Calculated properties

We ran r²SCAN, harmonic, at constant volume on Sc4SnS2 in Cmcm and found that its harmonic heat capacity at 298 K by r2SCAN is 158.2 J/(mol K).
When orthorhombic Rb$_{3}$AuSn$_{4}$ in Pmmn, #59 is calculated with r²SCAN, harmonic, at constant volume, the harmonic heat capacity at 298 K by r2SCAN is 196.8 J/(mol K).